| formula | symmetry | case | theory | result |
|---|---|---|---|---|
| manganese monochloride | P6_3/mmc, hexagonal | - | r2SCAN+U | magnetization M 0.00 μB/atom |
| α-zirconium | - | at 3 GPa | DFT (PBE) | wavenumber of the lowest-lying optical phonon at the Brillouin zone centre (negative if imaginary) 68.88 1/cm |